Computed values

Calculations on Pm-3m SrHg(100) on I4/mmm SrO2(001) with r²SCAN+rVV10 with HSE06 band edges (remark: this method failed a lab check: a barrier's change between two metals on one substrate) yield a φ_Bn of 1.35 eV and a φ_Bp of 3.36 eV.

With r²SCAN with HSE06 band edges, we obtain for CdTe (110) with a ScNi₂Ga overlayer (remark: this method failed its lab check) a φ_Bn of -0.32 eV and a φ_Bp of 1.56 eV.

Calculations on AlGaN₂ (101̄0) with a LaH₂ overlayer with r²SCAN with HSE06 band edges (remark: this method failed its lab check) yield a φ_Bn of 2.11 eV and a φ_Bp of 2.07 eV.

Calculations on an YGa₂ (0001) [P6/mmm] contact on WSe₂ (0001) [P6₃/mmc] with r²SCAN+rVV10 with HSE06 band edges (remark: this method failed a lab check: a barrier's change between two metals on one substrate) yield a φ_Bn of 0.56 eV and a φ_Bp of 0.86 eV.